r2SCAN run on orthorhombic AsCu3S4 (#31) finished: unit cell volume (Z = 2) = 289.4 Å³, volume per atom = 18.09 Å³
r2SCAN run on hexagonal CoSn (#191) finished: unit cell volume (6 atoms) = 99.96 Å³, volume per atom = 16.66 Å³
r2SCAN+rVV10 run on trigonal S2Se8Sn3V2 (#156) finished: unit cell volume (Z = 1) = 353.2 Å³
rev-vdW-DF2 run on trigonal PSi (#164) finished: unit cell volume (Z = 2) = 82.17 Å³, volume per atom = 20.54 Å³
r2SCAN run on MnCu6Zn5 (Immm) finished: unit cell volume = 302.4 Å³, number of atoms in the cell = 24
SevenNet-l3i5 (machine-learned potential) run on rhombohedral GaIn2O6Sc (#146) finished: unit cell volume (hexagonal axes, 30 atoms) = 361.0 Å³
N12 run on orthorhombic IrLa3O7 (#63) finished: unit cell volume = 625.7 Å³, number of formula units Z = 4
PET-OMat-S+D3(BJ) (machine-learned potential) run on monoclinic GaIn3S2Se2 (#6) finished: unit cell volume = 211.8 Å³, number of formula units Z = 1
r2SCAN run on BaCa2La (R3m) finished: unit cell volume (hexagonal axes) = 556.0 Å³, number of formula units Z = 3
PBE run on Mg3F2Br4 (I4/mmm) finished: unit cell volume = 472.4 Å³, number of formula units Z = 2, volume per atom = 26.25 Å³
PBEsol run on tetragonal FePt5Zn4 (#123) finished: unit cell volume = 138.9 Å³, number of atoms in the cell = 10
r2SCAN run on cubic Er3InN (#221) finished: unit cell volume = 108.5 Å³, number of atoms in the cell = 5
revPBE+D3 run on hexagonal AgGeYb (#189) finished: unit cell volume = 178.3 Å³, number of atoms in the cell = 9
LDA run on trigonal ordered ZrS0.5Se1.5 (#156) finished: unit cell volume = 138.5 Å³, number of atoms in the cell = 6
TM run on PbPo (Fm-3m) finished: unit cell volume = 286.4 Å³, number of formula units Z = 4
SevenNet-l3i5 (machine-learned potential) run on tetragonal CoNi3Pt2Si6 (#99) finished: unit cell volume (Z = 1) = 150.1 Å³
PET-OMat-S (machine-learned potential) run on tetragonal NiRuSi4 (#123) finished: unit cell volume (Z = 1) = 85.73 Å³
r2SCAN run on trigonal Al3S6Y (#163) finished: unit cell volume = 663.0 Å³, number of formula units Z = 2, volume per atom = 33.15 Å³
HSE06 run on orthorhombic Ba2O3Zn (#71) finished: unit cell volume (Z = 2) = 210.5 Å³
PBEsol run on orthorhombic Cu2InSb (#31) finished: unit cell volume = 144.5 Å³, number of atoms in the cell = 8
r2SCAN run on tetragonal CuMg3Zn2 (#123) finished: unit cell volume = 99.65 Å³, number of formula units Z = 1, volume per atom = 16.61 Å³
r2SCAN run on hexagonal As3In3La10 (#189) finished: unit cell volume = 509.3 Å³, number of atoms in the cell = 16
PBEsol run on tetragonal Al2Sr (#141) finished: unit cell volume (12 atoms) = 320.2 Å³
r2SCAN run on monoclinic Br3Cs2I2Tl3 (#12) finished: unit cell volume = 899.3 Å³, number of atoms in the cell = 20
PBE run on Ti4CrFe2Ni (R3m) finished: unit cell volume (hexagonal axes) = 318.2 Å³, number of formula units Z = 3
LDA run on GeSi2C2Sn (I-4m2) finished: unit cell volume (12 atoms) = 181.7 Å³, volume per atom = 15.14 Å³
PBE run on RuOS (Cmmm) finished: unit cell volume (12 atoms) = 165.7 Å³
LDA run on hexagonal CoPd (#194) finished: unit cell volume (4 atoms) = 49.64 Å³
r2SCAN+rVV10 run on tetragonal Cs4H2S2Se (#139) finished: unit cell volume = 600.8 Å³, number of formula units Z = 2
r2SCAN+rVV10 run on rhombohedral In2PdSe4 (#166) finished: unit cell volume (hexagonal axes, 21 atoms) = 549.1 Å³
r2SCAN run on tetragonal KNaSi2 (#142) finished: unit cell volume = 1693 Å³, number of formula units Z = 16
PET-OMat-S (machine-learned potential) run on tetragonal CoMn4Nb6Pd (#139) finished: unit cell volume (24 atoms) = 359.5 Å³, volume per atom = 14.98 Å³